{"compound": "Li2Mg2SbBi", "space_group": "#99", "method": "DFT-r2SCAN", "harmonic average of the effective mass of holes over crystal directions [m₀]": 0.314}
{"compound": "Ba3CaTe4", "space_group": "P4/mmm", "method": "TASK", "harmonic average of the effective mass of holes over crystal directions [m₀]": 0.481}
{"compound": "PdZrHfS6", "space_group": "#1", "system": "+2% equibiaxial strain in (010)", "method": "WC", "harmonic average of the effective mass of holes over crystal directions [m₀]": 0.658}
{"compound": "CaBiAlO4", "space_group": "C2/m", "method": "DFT-PBEsol", "remark": "doubtful", "harmonic average of the effective mass of holes over crystal directions [m₀]": 4.123}
{"compound": "In2Tl2Rb3CsTe4", "space_group": "#6", "method": "DFT-PBEsol", "harmonic average of the effective mass of holes over crystal directions [m₀]": 0.734, "polycrystalline shear modulus in the Voigt-Reuss-Hill approximation [GPa]": 5.89, "Young's modulus (Voigt–Reuss–Hill average) [GPa]": 15.57, "highest Γ-point phonon frequency of the simulation cell [cm-1]": 126.0, "energy of mixing ΔE_mix (reference states: Cs2TlInTe2 and Rb2TlInTe2, both in space group Pm) [meV per atom]": 0.718, "polycrystalline Poisson's ratio ν (Hill average)": 0.322}
{"compound": "Sn5HfN8", "space_group": "#166", "method": "WC", "remark": "doubtful", "harmonic average of the effective mass of holes over crystal directions [m₀]": 1.294}
{"compound": "Rh3Li2NaS6", "space_group": "#148", "system": "-0.8% [0001] uniaxial strain", "method": "GLLB-SC", "harmonic average of the effective mass of holes over crystal directions [m₀]": 1.455}
{"compound": "SnSi4C5", "space_group": "Imm2", "method": "TASK", "harmonic average of the effective mass of holes over crystal directions [m₀]": 0.570}
{"compound": "Zn3Cd2MgS6", "space_group": "#156", "method": "DFT-PBEsol", "harmonic average of the effective mass of holes over crystal directions [m₀]": 0.505, "polycrystalline shear modulus in the Voigt-Reuss-Hill approximation [GPa]": 23.35, "Young's modulus (Voigt–Reuss–Hill average) [GPa]": 62.73, "C11 [GPa]": 96.95, "C12 [GPa]": 51.69}
{"compound": "Y2SeO6", "space_group": "I-42m", "system": "on the lattice of Y2SO6", "method": "DFT-r2SCAN", "remark": "doubtful: two programs disagree under PBEsol", "harmonic average of the effective mass of holes over crystal directions [m₀]": 1.831}
{"compound": "C14H4Se12", "space_group": "#4", "system": "with the lattice vectors of C14H4S12", "method": "r2SCAN+D4", "harmonic average of the effective mass of holes over crystal directions [m₀]": 0.949}
{"compound": "Cd2MgSTe2", "space_group": "#8", "method": "r2SCAN+D3(BJ)-ATM", "remark": "doubtful", "harmonic average of the effective mass of holes over crystal directions [m₀]": 0.344}
{"compound": "Na3AuSe2", "space_group": "R-3c", "method": "DFT-PBEsol", "harmonic average of the effective mass of holes over crystal directions [m₀]": 0.973, "polycrystalline shear modulus in the Voigt-Reuss-Hill approximation [GPa]": 11.88, "Young's modulus (Voigt–Reuss–Hill average) [GPa]": 30.86, "C11 [GPa]": 36.44, "C12 [GPa]": 17.56}
{"compound": "Nb2Mg2O7", "space_group": "#12", "method": "DFT-r2SCAN", "harmonic average of the effective mass of holes over crystal directions [m₀]": 1.530}
{"compound": "TiSnSi2O7", "space_group": "#5", "method": "DFT-PBEsol", "harmonic average of the effective mass of holes over crystal directions [m₀]": 1.847, "polycrystalline shear modulus in the Voigt-Reuss-Hill approximation [GPa]": 69.00, "Young's modulus (Voigt–Reuss–Hill average) [GPa]": 176.6, "polycrystalline Poisson's ratio ν (Hill average)": 0.280, "polycrystalline longitudinal sound velocity [km/s]": 7.247}
{"compound": "GaIn5As3PSb2", "space_group": "#1", "method": "DFT-HSE06", "harmonic average of the effective mass of holes over crystal directions [m₀]": 0.062, "energy of mixing ΔE_mix (reference states: In5GaP4Sb2 and In5GaAs4Sb2, both in space group C222) [meV per atom]": 1.084}
{"compound": "Zn3Cd4MgS8", "space_group": "#156", "system": "+0.8% [0001] uniaxial strain", "method": "DFT-r2SCAN", "harmonic average of the effective mass of holes over crystal directions [m₀]": 0.563, "total energy per atom referenced to zero strain [meV per atom]": 0.388, "uniaxial normal stress (compression negative) [GPa]": 0.741}
{"compound": "Pb4Te2BrCl3", "space_group": "Cm", "method": "MS-B86bl", "harmonic average of the effective mass of holes over crystal directions [m₀]": 0.905}
{"compound": "SnPb2Mg2S5", "space_group": "#160", "method": "optB86b-vdW", "harmonic average of the effective mass of holes over crystal directions [m₀]": 0.297}
{"compound": "MgLiSb", "space_group": "#186", "method": "DFT-r2SCAN", "harmonic average of the effective mass of holes over crystal directions [m₀]": 0.309}
{"compound": "COSe", "space_group": "#160", "method": "DFT (LDA)", "harmonic average of the effective mass of holes over crystal directions [m₀]": 1.962, "polycrystalline shear modulus in the Voigt-Reuss-Hill approximation [GPa]": 6.27, "Young's modulus (Voigt–Reuss–Hill average) [GPa]": 15.95, "C11 [GPa]": 15.59, "C12 [GPa]": 7.20}
{"compound": "Pb4SSeTe2", "space_group": "C2", "method": "DFT-PBEsol", "remark": "doubtful: the gap is so narrow that the bands may be inverted", "harmonic average of the effective mass of holes over crystal directions [m₀]": 0.096}
{"compound": "Bi4CaSrO8", "space_group": "#8", "method": "r2SCAN+D3(BJ)", "remark": "doubtful", "harmonic average of the effective mass of holes over crystal directions [m₀]": 1.814}
{"compound": "MgCN2", "space_group": "R-3m", "system": "-1.5% biaxial strain in the (11-20) plane, other dimensions held", "method": "DFT (LDA)", "harmonic average of the effective mass of holes over crystal directions [m₀]": 1.130, "total energy per atom referenced to zero strain [meV per atom]": 5.377, "average in-plane stress (σ_xx + σ_yy)/2 (tensile > 0) [GPa]": -5.692}